## Mg5Ag2Sb4 [I-4]
r2SCAN with the gap of HSE06, with independent particles results
film's extinction coefficient k at 365 nm: 2.52
film's refractive index n at 365 nm: 4.26